Calculated properties

Q: What does HSE06 give for TiInCl6 (R-3)?
A: The cell volume (hexagonal axes) is 588.8 Å³ and the number of atoms in the cell is 24.

Task: estimate the HSE06 result for monoclinic bismuth gold oxide (BiAuO2) (P21/m, no. 11).
Answer: conventional cell volume (Z = 2) 142.8 Å³

Q: What does r²SCAN give for orthorhombic W-Ga compound WGa (Cmce, no. 64)?
A: The unit-cell volume is 2771 Å³ and the number of atoms in the cell is 160.

Q: What does r2SCAN+D3(BJ) give for orthorhombic ordered GaTe0.5Se0.5 (Pnma, no. 62)?
A: The conventional cell volume (16 atoms) is 446.2 Å³.